With r2SCAN with HSE06 band edges, we obtain for $\mathrm{V_{Al}}$ in SrGaAlS$_4$ in P4/nbm, tetragonal (at the defect's most favorable μ limit) (remark: further charges may be stable) a formation energy with Fermi level in mid gap of 2.23 eV.
With r2SCAN with HSE06 band edges, we obtain for Fe on Ca's site in SrCa5O6 in C2/m (site 4h at 0 0.17 0.5, in the growth that favours it most) a formation energy with Fermi level in mid gap of 1.25 eV.
Calculations on $\mathrm{V_{Al}}$ in ordered In$_{0.5}$Al$_{0.5}$P in I-42d, tetragonal (at the defect's most favorable μ limit) with r2SCAN with HSE06 band edges yield a formation energy with Fermi level in mid gap of 2.94 eV.
Calculations on Sn on Bi's site in BiBO3 in P21/c (in the growth that favours it most) with r2SCAN with HSE06 band edges yield a formation energy with Fermi level in mid gap of 1.56 eV.
Calculations on $\mathrm{H_{i}}$ in Li$_5$ReO$_6$ in C2/m, monoclinic (at the defect's most favorable μ limit) with r2SCAN with HSE06 band edges (remark: further charges may be stable) yield a formation energy with Fermi level in mid gap of -0.51 eV.
With r2SCAN with HSE06 band edges, we obtain for $\mathrm{Al_{Zn}}$ in HgZn$_2$S$_3$ in Fdd2, orthorhombic (Wyckoff position 8a at (0, 0, 1.0), chemical potentials most favourable to the defect) a formation energy with Fermi level in mid gap of -0.22 eV.
With r2SCAN with HSE06 band edges, we obtain for $\mathrm{Be_{Mg}}$ in MgBeO$_2$ in Pna2$_1$, orthorhombic (at the defect's most favorable μ limit) a formation energy with Fermi level in mid gap of 0.29 eV.
Calculations on $\mathrm{Al_{i}}$ in C3A in I4/mmm, tetragonal (at the defect's most favorable μ limit) with r2SCAN with HSE06 band edges (remark: further charges may be stable) yield a formation energy with Fermi level in mid gap of 1.51 eV.
Calculations on $\mathrm{O_{Sb}}$ in ordered GaSb$_{0.125}$As$_{0.875}$ in F-43m, cubic (at the defect's most favorable μ limit) with r2SCAN with HSE06 band edges yield a formation energy with Fermi level in mid gap of 1.83 eV.
Calculations on Ce on Zn's site in Zn2SeS in R3m (site 3a at 0 0 0.49, in the growth that favours it most) with r2SCAN with HSE06 band edges (remark: further charges may be stable) yield a formation energy with Fermi level in mid gap of 1.52 eV.
With r2SCAN+rVV10 with HSE06 band edges, we obtain for $\mathrm{Al_{Mg}}$ in anti-La2O3-type Mg$_3$Sb$_2$ (defect at 2d (1/3, 2/3, 0.37), optimal synthesis conditions for its formation) a formation energy with Fermi level in mid gap of 0.33 eV.
With r2SCAN+rVV10 with HSE06 band edges, we obtain for $\mathrm{V_{Te}}$ in Ag$_2$Al$_2$TeSe$_3$ in C2, monoclinic (at the defect's most favorable μ limit) a formation energy with Fermi level in mid gap of 2.29 eV.